Simulation summary

Formula & Space group & System & Functional & Remark & Calculated band gap [eV] \\
\hline
Cs$_{3}$K$_{2}$AuAs$_{2}$(11$\bar{2}$0) surface & #166 & slab thickness = 6.0 Å & HISS & doubtful: the result may have an error that comes from the set-up or the analysis & 0.22 \\
Li$_{2}$AsHS$_{4}$ & #31 & - & DFT-HSE06 & - & 2.82 \\
Cr(NH$_{3}$)$_{2}$F$_{3}$ & #12 & - & DFT-HSE06 & - & 5.32 \\
TiAgAl$_{3}$ & #156 & pressurized to 10 GPa & DFT-PBEsol & - & 0.00 \\
WCr$_{2}$O$_{8}$ & #164 & - & DFT-HSE06 & - & 0.00 \\
KAg$_{2}$Cl$_{3}$ & #63 & - & DFT-HSE06 & - & 3.32 \\
CaMg$_{2}$V$_{2}$O$_{8}$ & #160 & - & DFT-HSE06 & - & 4.56 \\
K$_{2}$TeO$_{2}$F$_{4}$ & #87 & - & DFT-HSE06 & - & 5.43 \\